When Ba4ZrN4 (space group P-1) is calculated with DFT (r2SCAN), the theoretical density is 5.69 g/cm3, the energy relative to competing phases is 20 meV atom⁻¹ and the cohesive energy (E_coh) is 4.68 eV per atom.

When amorphous Si60Mg21Ti12B7 oxide is calculated with r²SCAN+rVV10 (remark: a learned potential made the glass), the density (d) is 2.608 g/cm3, the elastic modulus is 77.204 GPa, the mean cation coordination number is 4.218, the average nearest-neighbor bond length is 1.746 Å and the per-atom formation energy is -2.970 eV per atom.

We ran DFT (r2SCAN) on Ba4Mn2TiSnO11 (space group P42/mmc) and found that its theoretical density is 6.38 g/cm3, its energy relative to competing phases is 55 meV atom⁻¹ and its cohesive energy (E_coh) is 5.55 eV per atom.

We ran DFT (r2SCAN) on In2TeSe4 (space group P1) (nonmagnetic calculation) and found that its theoretical density is 5.04 g/cm3 and its cohesive energy (E_coh) is 2.88 eV per atom.

When Rb4Pd2PoSe2S (space group Pmm2) is calculated with vdW-DF3-opt2, the theoretical density is 5.28 g/cm3 and the energy relative to competing phases is 20 meV atom⁻¹.

We ran DFT (PBEsol) on LaZnSi2 (space group P21/m) and found that its theoretical density is 5.586 g/cm3, its mean nearest-neighbour (NN) spacing is 2.598 Å, its length of lattice vector a is 4.343 Å, its b lattice parameter is 4.256 Å, its c is 8.654 Å and its conventional unit cell angle β is 104.5 °.

When MgAl2TeSe3 (space group R3m) is calculated with r²SCAN+rVV10, the theoretical density is 4.08 g/cm3, the energy relative to competing phases is 18 meV atom⁻¹ and the cohesive energy (E_coh) is 3.86 eV per atom.

We ran DFT (r2SCAN) on Zn2Co3IrS8 (space group R-3m) and found that its theoretical density is 5.52 g/cm3, its energy relative to competing phases is 21 meV atom⁻¹ and its cohesive energy (E_coh) is 4.06 eV per atom.

When Pb6Se3TeS2 (space group C2/m) is calculated with hybrid DFT (HSE06), the theoretical density is 7.893 g/cm3, the mean nearest-neighbour (NN) spacing is 3.017 Å, the length of lattice vector a is 13.76 Å, the b lattice parameter is 6.189 Å, the c is 8.704 Å and the conventional unit cell angle β is 108.4 °.

We ran r²SCAN+U on FeVSbO6 (space group P42nm) and found that its theoretical density is 5.63 g/cm3 and its energy relative to competing phases is -3 meV atom⁻¹.

We ran r²SCAN+rVV10 on melt-quenched amorphous aluminum lanthanum silicon oxide (La/(Al+La+Si) = 0.37, Si/(Al+La+Si) = 0.25) (remark: a learned potential made the glass) and found that its density (d) is 4.416 g/cm3, its elastic modulus is 94.004 GPa, its mean cation coordination number is 5.312, its average nearest-neighbor bond length is 2.125 Å and its per-atom formation energy is -3.400 eV per atom.

When Ca3Rh2Bi3 (space group Cmcm) is calculated with DFT (r2SCAN), the theoretical density is 7.75 g/cm3, the energy relative to competing phases is 35 meV atom⁻¹, the cohesive energy (E_coh) is 3.70 eV per atom and the electronic density of states at the Fermi level N(EF) is 0.47 per eV per atom.

We ran r²SCAN+rVV10 on Y2Pt2Te5 (space group P-1) and found that its theoretical density is 7.45 g/cm3, its energy relative to competing phases is 99 meV atom⁻¹, its cohesive energy (E_coh) is 4.73 eV per atom and its electronic density of states at the Fermi level N(EF) is 0.22 per eV per atom.

When Nb5Cu2 (space group I4/mmm) is calculated with DFT (r2SCAN), the theoretical density is 8.583 g/cm3, the mean nearest-neighbour (NN) spacing is 2.724 Å, the length of lattice vector a is 3.286 Å, the c is 21.20 Å and the ⟨dNN⟩ (Cu site, 14-fold coordination) is 2.878 Å.

We ran r²SCAN+rVV10 on Zr2S5 (space group P21/m) and found that its theoretical density is 3.73 g/cm3, its energy relative to competing phases is 2 meV atom⁻¹ and its cohesive energy (E_coh) is 5.50 eV per atom. Measurements on Zr2S5 (phase not stated) find a density of 4.1 g/cm³.

We ran DFT (r2SCAN) on Cu2Ga4As2Se3S (space group C2) and found that its theoretical density is 5.288 g/cm3, its mean nearest-neighbour (NN) spacing is 2.372 Å, its length of lattice vector a is 5.560 Å, its b lattice parameter is 16.75 Å, its c is 5.561 Å and its conventional unit cell angle β is 90.25 °.

When LiNdGeO4 (space group Pbcn) is calculated with DFT (r2SCAN), the theoretical density is 5.80 g/cm3 and the energy relative to competing phases is -12 meV atom⁻¹.

We ran DFT (r2SCAN) on Ba2La2HfTi3O10N2 (space group P1) and found that its theoretical density is 6.80 g/cm3, its energy relative to competing phases is 23 meV atom⁻¹ and its cohesive energy (E_coh) is 6.75 eV per atom.

We ran r²SCAN+rVV10 on melt-quenched amorphous hafnium tantalum yttrium silicon oxide (Ta/(Hf+Ta+Y+Si) = 0.19, Y/(Hf+Ta+Y+Si) = 0.12, Si/(Hf+Ta+Y+Si) = 0.06) (remark: a learned potential made the glass) and found that its density (d) is 8.307 g/cm3, its elastic modulus is 122.426 GPa, its mean cation coordination number is 6.159, its average nearest-neighbor bond length is 2.089 Å and its per-atom formation energy is -3.558 eV per atom.

We ran DFT (r2SCAN) on Ti4InN (space group Cmcm) and found that its theoretical density is 5.81 g/cm3.

We ran r²SCAN+rVV10 on melt-quenched amorphous zirconium aluminum yttrium oxide (Al/(Zr+Al+Y) = 0.3, Y/(Zr+Al+Y) = 0.19) (remark: a learned potential made the glass) and found that its mass per unit volume is 4.86 g/cm3.

When Ag7PbCr8Zr8S32 (space group Fmm2) is calculated with DFT (r2SCAN), the theoretical density is 4.45 g/cm3, the energy relative to competing phases is 33 meV atom⁻¹, the cohesive energy (E_coh) is 4.58 eV per atom and the electronic density of states at the Fermi level N(EF) is 0.20 per eV per atom.

We ran DFT (r2SCAN) on MnAu3Al (space group Cmcm) and found that its theoretical density is 13.6 g/cm3.

We ran DFT (r2SCAN) on Ba3TiS5 (space group I4/mcm) and found that its theoretical density is 4.10 g/cm3, its energy relative to competing phases is -5 meV atom⁻¹ and its cohesive energy (E_coh) is 5.03 eV per atom.

We ran r²SCAN+rVV10 on melt-quenched amorphous Se-Sn (13 at.% Sn, balance Se) (remark: a learned potential made the glass) and found that its mass per unit volume is 4.48 g/cm3.

We ran r²SCAN+rVV10 on Sc2S3 (space group Fddd) and found that its theoretical density is 2.94 g/cm3 and its cohesive energy (E_coh) is 5.75 eV per atom. When Sc2S3 (Fddd) is measured, the density is 2.91 g/cm³ and the cohesive energy is 5.71 eV per atom (heats of formation).

When NdCrB4 (space group Cmmm) is calculated with DFT (r2SCAN), the theoretical density is 6.29 g/cm3, the energy relative to competing phases is -24 meV atom⁻¹ and the electronic density of states at the Fermi level N(EF) is 0.06 per eV per atom.

We ran DFT (r2SCAN) on GeIrO3 (space group P-1) and found that its theoretical density is 9.99 g/cm3, its energy relative to competing phases is 109 meV atom⁻¹, its cohesive energy (E_coh) is 5.17 eV per atom and its electronic density of states at the Fermi level N(EF) is 0.25 per eV per atom.

We ran r²SCAN+rVV10 on SrPtAs (space group P63/mmc) and found that its theoretical density is 8.49 g/cm3, its energy relative to competing phases is 18 meV atom⁻¹, its cohesive energy (E_coh) is 4.84 eV per atom and its electronic density of states at the Fermi level N(EF) is 0.64 per eV per atom.

When GaMo4S8 (space group F-43m) is calculated with DFT (r2SCAN), the theoretical density is 5.03 g/cm3.

When In3CrO6 (space group Ia-3) is calculated with r²SCAN+U+rVV10, the theoretical density is 6.71 g/cm3 and the energy relative to competing phases is 32 meV atom⁻¹.

We ran r²SCAN+rVV10 on CsBe8Hf8Te8 (space group P2/m) and found that its theoretical density is 7.14 g/cm3, its cohesive energy (E_coh) is 4.89 eV per atom and its electronic density of states at the Fermi level N(EF) is 0.206 per eV per atom.